{"formula": "rhombohedral Mg2SSe", "sg": "R-3m, rhombohedral", "xc": "MACE-MPA-0 (machine-learned potential)", "volume of the conventional unit cell (hexagonal axes) [Å³]": 230.9, "number of formula units Z": 3}
{"formula": "monoclinic Ca2BiNbO6", "sg": "C2/m, monoclinic", "xc": "MACE-MPA-0 (machine-learned potential)", "volume of the conventional unit cell (20 atoms) [Å³]": 288.8}
{"formula": "orthorhombic Hf3Nb3Pd2", "sg": "Immm, orthorhombic", "xc": "PBEsol", "volume of the conventional unit cell [Å³]": 288.9, "number of atoms in the cell": 16}
{"formula": "tetragonal NaBiF4", "sg": "I4_1/amd, tetragonal", "xc": "HSE12s", "volume of the conventional unit cell [Å³]": 340.9, "number of formula units Z": 4, "volume per atom [Å³]": 14.20}
{"formula": "cubic FeCoMn2", "sg": "F-43m, cubic", "xc": "r²SCAN", "remark": "doubtful", "volume of the conventional unit cell [Å³]": 208.6, "number of atoms in the cell": 16}
{"formula": "monoclinic Ba8Rh2Ir", "sg": "C2/m, monoclinic", "xc": "r2SCAN+rVV10", "volume of the conventional unit cell [Å³]": 963.2, "number of atoms in the cell": 22}
{"formula": "trigonal Mg8AlO", "sg": "P-3m1, trigonal", "xc": "r²SCAN", "volume of the conventional unit cell (Z = 1) [Å³]": 190.5, "volume per atom [Å³]": 19.05}
{"formula": "GaAl3PAs3", "sg": "Pmm2", "xc": "LDA", "volume of the conventional unit cell (8 atoms) [Å³]": 174.9}